Simulation summary

Calculations on orthorhombic Pt₃PbSb₂ in Cmcm with GGA-PBEsol yield a volume of the conventional unit cell (24 atoms) of 503.4 Å³ and a volume per atom of 20.97 Å³.
With DFT-LDA, we obtain for cubic Ta₂CrRu in Fm3̄m a volume of the conventional unit cell (16 atoms) of 232.0 Å³.
Calculations on trigonal Y₂CN₂O₂ in P3̄m1 with SevenNet-l3i5 (machine-learned potential) yield a volume of the conventional unit cell (7 atoms) of 99.87 Å³.
With DFT-LDA, we obtain for GeSn5N8 in Pm a volume of the conventional unit cell (14 atoms) of 214.2 Å³.
Calculations on rhombohedral Cs₃RbO₂ in R3̄m with r²SCAN yield a volume of the conventional unit cell (hexagonal axes, 36 atoms) of 1201 Å³.
Calculations on tetragonal CuCsClI in P4/mmm with GGA-PBEsol yield a volume of the conventional unit cell of 154.7 Å³ and a number of formula units Z of 1.
Calculations on monoclinic Ca₃Zn₄Al₇ in C2/m with r²SCAN yield a volume of the conventional unit cell (Z = 2) of 534.2 Å³.
Calculations on orthorhombic Hf₃NbCN₃ in Pmmm with HSE yield a volume of the conventional unit cell (Z = 1) of 92.25 Å³ and a volume per atom of 11.53 Å³.
With GGA-PBEsol, we obtain for CdHg5 in P-62m a volume of the conventional unit cell of 138.0 Å³ and a number of atoms in the cell of 6.
With r2SCANh, we obtain for Zr3GeO7 in P-1 a volume of the conventional unit cell of 535.9 Å³, a number of formula units Z of 4 and a volume per atom of 12.18 Å³.
Calculations on tetragonal Hg₂SSe in P4̄m2 with Stillinger-Weber (force field) yield a volume of the conventional unit cell of 106.3 Å³ and a number of formula units Z of 1.
Calculations on orthorhombic Zr₃CuN in Cmcm with PET-MAD-S 1.6 (machine-learned potential) yield a volume of the conventional unit cell (20 atoms) of 333.5 Å³.